DFT results

## monoclinic Sc₂Zn₃Al (space group Cm)
DFT-HSE06 results
cell volume V (12 atoms): 214.8 Å³

## trigonal MgPb₂SSe₂ (space group P3̄m1)
LAK results
cell volume (6 atoms): 160.9 Å³